Calculated properties

- SnPtS$_4$ [P$\bar{4}$m2]: mBEEF conduction-band effective mass 0.65 m₀
- Hf$_2$ZrTiO$_8$ [Pm], uniaxial [001] strain of +2%: PBEsol conduction-band effective mass 1.30 m₀
- InSbSe$_3$ [Pnma]: r²SCAN+rVV10 conduction-band effective mass 0.39 m₀
- Ba$_3$In$_2$(AsO$_4$)$_4$ [P2$_1$/c]: r2SCAN conduction-band effective mass 0.43 m₀
- Fr3KBr4 [Cmmm], +3% uniaxial strain along [010]: r2SCAN conduction-band effective mass 0.37 m₀
- KHg(CN)2I [Cmcm]: r²SCAN+rVV10 conduction-band effective mass 0.80 m₀
- CdSe [I4/m]: r²SCAN+rVV10 conduction-band effective mass 0.16 m₀; vs experiment: CdSe (P63mc): electron mass = 0.13 m_e (at Γ)
- Ta2O5 [C2/m]: PBEsol conduction-band effective mass 0.72 m₀
- MnPa2S6 [Pnnm]: r²SCAN+rVV10 conduction-band effective mass 10.00 m₀
- RbLuMgSe$_3$ [Cmcm]: r²SCAN+rVV10 conduction-band effective mass 0.51 m₀
- In$_5$AlP$_6$ [P3m1]: r2SCAN conduction-band effective mass 0.11 m₀
- CoInZrSe$_3$ [Cmcm]: r2SCAN conduction-band effective mass 0.76 m₀
- LaCuTeS [P2$_1$/c]: r2SCAN conduction-band effective mass 0.47 m₀
- RaCoOsO$_6$ [P312]: r²SCAN+U conduction-band effective mass 5.10 m₀
- rhombohedral LaFeO$_3$: r²SCAN+U conduction-band effective mass 17.00 m₀
- K$_2$Ca$_2$BiSb [P4mm]: r²SCAN+rVV10 conduction-band effective mass 0.34 m₀
- TeSe [P1]: r²SCAN+rVV10 conduction-band effective mass 0.15 m₀
- Ba1 Ca1 O2 [P6_3/mmc]: r2SCAN conduction-band effective mass 0.71 m₀
- Tl$_2$LaBiSe$_4$ [P2/m]: r²SCAN+rVV10 conduction-band effective mass 0.22 m₀
- CAuClSe [Cmcm], -1.5% equibiaxial strain in (010), other strain components zero: LDA conduction-band effective mass 0.94 m₀
- Cs$_2$MnF$_2$Cl$_4$ [I4/mmm]: WC conduction-band effective mass 1.26 m₀
- Ca4P6O19 [P-1]: r2SCAN conduction-band effective mass 0.53 m₀
- InAl$_2$N$_3$ [Cmc2$_1$]: r²SCAN, without spin-orbit coupling, over all directions conduction-band effective mass 0.28 m₀
- olivine NaYbGeO$_4$: r2SCAN conduction-band effective mass 36.00 m₀
- V$_2$Ru$_2$SbAs [Pm]: r2SCAN conduction-band effective mass 0.57 m₀
- O$_2$F [Cm]: r²SCAN+rVV10 conduction-band effective mass 2.10 m₀
- Fe$_2$Nb$_2$O$_7$ [C2/m]: r²SCAN+U conduction-band effective mass 2.30 m₀
- SrCrReO$_6$ [P312]: r²SCAN+U conduction-band effective mass 2.40 m₀
- MgB$_4$ [Pnma], biaxially strained by +2.4% in the (100) plane: GLLB-SC conduction-band effective mass 0.46 m₀
- TlYBr4 [C2/m]: r²SCAN+rVV10 conduction-band effective mass 0.95 m₀
- Sr$_2$PtRhO$_6$ [C2/m]: r2SCAN conduction-band effective mass 13.00 m₀
- Ba2ScAlS5 [Cmc21]: r²SCAN+rVV10 conduction-band effective mass 0.61 m₀